Computed values

| compound | symmetry | functional | 450 nm reflectance [%] | 550 nm reflectance [%] | 633 nm reflectance [%] | 650 nm reflectance [%] |
|---|---|---|---|---|---|---|
| InPd5Se | P4/mmm | DFT-r2SCAN | 56 | 57 | 63 | 64 |